Compound & Space group & Case & Functional & Remark & Result \\
\hline
ordered Mg$_{0.5}$Zn$_{0.5}$S & Pmc2$_{1}$ & n-type carriers & r2SCAN + SOC & - & maximum power factor per unit relaxation time (PF/τ) at 300 K 2.0 ×10¹⁰ W/(m K² s); maximum power factor per unit relaxation time (PF/τ) at 600 K 5.6 ×10¹⁰ W/(m K² s); maximum power factor per unit relaxation time (PF/τ) at 900 K 10 ×10¹⁰ W/(m K² s) \\
Ag2MgInF7 & Imma & holes & r2SCAN + SOC & The holes are so heavy that they may hop rather than move in bands, which the calculation assumes & maximum power factor per unit relaxation time (PF/τ) at 300 K 3.3 ×10¹⁰ W/(m K² s); maximum power factor per unit relaxation time (PF/τ) at 600 K 3.1 ×10¹⁰ W/(m K² s); maximum power factor per unit relaxation time (PF/τ) at 900 K 3.2 ×10¹⁰ W/(m K² s) \\
CaLa$_{2}$Te$_{4}$ & I$\bar{4}$2d & holes in the valence band & r2SCAN + SOC & - & peak thermoelectric power factor per relaxation time at 300 K for a thermopower magnitude of 100 μV/K or more 4.8 ×10¹⁰ W/(m K² s) \\
GaBF4 & Pnma & holes & r2SCAN + SOC & The holes are so heavy that they may hop rather than move in bands, which the calculation assumes & maximum power factor per unit relaxation time (PF/τ) at 300 K 14 ×10¹⁰ W/(m K² s); maximum power factor per unit relaxation time (PF/τ) at 600 K 19 ×10¹⁰ W/(m K² s); maximum power factor per unit relaxation time (PF/τ) at 900 K 22 ×10¹⁰ W/(m K² s) \\
CaZn(AsO$_{4}$)F & C2/c & holes in the valence band & HSE06 + SOC & - & maximum power factor per unit relaxation time (PF/τ) at 300 K 16 ×10¹⁰ W/(m K² s); maximum power factor per unit relaxation time (PF/τ) at 600 K 28 ×10¹⁰ W/(m K² s); maximum power factor per unit relaxation time (PF/τ) at 900 K 31 ×10¹⁰ W/(m K² s) \\
Bi$_{2}$GeS$_{4}$ & R$\bar{3}$m & holes in the valence band & r2SCAN + SOC & The undoped crystal's own electrons and holes change the coefficient by 10 μV/K or more up to 10¹⁸ per cm³ at 600 K and up to 10¹⁹ at 900 K, and the second set's often at heavier doping and lower temperature too. Those values hang on the gap, and on giving electrons and holes the same relaxation time. r2SCAN usually makes a gap too narrow. HSE06 gives these bands a gap of 0.73 eV & maximum power factor per unit relaxation time (PF/τ) at 300 K 34 ×10¹⁰ W/(m K² s); maximum power factor per unit relaxation time (PF/τ) at 600 K 71 ×10¹⁰ W/(m K² s); maximum power factor per unit relaxation time (PF/τ) at 900 K 82 ×10¹⁰ W/(m K² s) \\
Sr$_{2}$CaMoO$_{6}$ & P2$_{1}$/c & n-type carriers & r2SCAN + SOC & - & maximum power factor per unit relaxation time (PF/τ) at 300 K 15 ×10¹⁰ W/(m K² s); maximum power factor per unit relaxation time (PF/τ) at 600 K 33 ×10¹⁰ W/(m K² s); maximum power factor per unit relaxation time (PF/τ) at 900 K 42 ×10¹⁰ W/(m K² s) \\
orthorhombic Ba2SiO4 & Pnma & electrons & r2SCAN + SOC & - & peak thermoelectric power factor per relaxation time at 300 K for a thermopower magnitude of 100 μV/K or more 3.4 ×10¹⁰ W/(m K² s) \\
La$_{6}$MgSn$_{2}$S$_{14}$ & P3 & n-type carriers & r2SCAN + SOC & - & maximum power factor per unit relaxation time (PF/τ) at 300 K 11 ×10¹⁰ W/(m K² s); maximum power factor per unit relaxation time (PF/τ) at 600 K 15 ×10¹⁰ W/(m K² s); maximum power factor per unit relaxation time (PF/τ) at 900 K 18 ×10¹⁰ W/(m K² s) \\
In$_{2}$O(AsO$_{4}$) & P$\bar{1}$ & n-type carriers & r2SCAN + SOC & - & maximum power factor per unit relaxation time (PF/τ) at 300 K 6.2 ×10¹⁰ W/(m K² s); maximum power factor per unit relaxation time (PF/τ) at 600 K 16 ×10¹⁰ W/(m K² s); maximum power factor per unit relaxation time (PF/τ) at 900 K 25 ×10¹⁰ W/(m K² s) \\
tin(IV) sulfide & R$\bar{3}$m & holes in the valence band & r2SCAN + SOC & - & maximum power factor per unit relaxation time (PF/τ) at 300 K 22 ×10¹⁰ W/(m K² s); maximum power factor per unit relaxation time (PF/τ) at 600 K 48 ×10¹⁰ W/(m K² s); maximum power factor per unit relaxation time (PF/τ) at 900 K 73 ×10¹⁰ W/(m K² s) \\
Mg$_{3}$Te$_{2}$Se & Cc & holes in the valence band & HSE06 + SOC & - & maximum power factor per unit relaxation time (PF/τ) at 300 K 9.3 ×10¹⁰ W/(m K² s); maximum power factor per unit relaxation time (PF/τ) at 600 K 21 ×10¹⁰ W/(m K² s); maximum power factor per unit relaxation time (PF/τ) at 900 K 26 ×10¹⁰ W/(m K² s) \\